mBJ run on Au₂HgS₃SeSi (No. 8) finished: directional harmonic mean hole mass ⟨1/mh*⟩⁻¹ = 0.569 m_0, median of the optical transition energies = 5.371 eV
r2SCAN run on HgSTe₂Zn₂ (No. 44) finished: directional harmonic mean hole mass ⟨1/mh*⟩⁻¹ = 0.177 m_0
rev-vdW-DF2 run on Mo₃S₄Se₂ (No. 8), at 2 GPa finished: directional harmonic mean hole mass ⟨1/mh*⟩⁻¹ = 0.732 m_0
PBEsol run on SbGa3Se4Te2 (Cm), +1.6% uniaxial strain along [100], other dimensions held (remark: doubtful) finished: directional harmonic mean hole mass ⟨1/mh*⟩⁻¹ = 0.612 m_0